Ce1 Mn3 O12 Rh4 (Im-3) by r2SCAN+U => magnetic moment 0.25 μB per atom
Mn7O8 (C2) by r2SCAN+U => magnetic moment 0.33 μB per atom
P1 Se5 Th1 Y3 (P2₁/m) by r2SCAN+rVV10 => magnetic moment 0.00 μB per atom
Ga1 Ni2 Ti1 (Fm-3m), in the TiNi₂Sn lattice by PBEsol => magnetic moment 0.00 μB per atom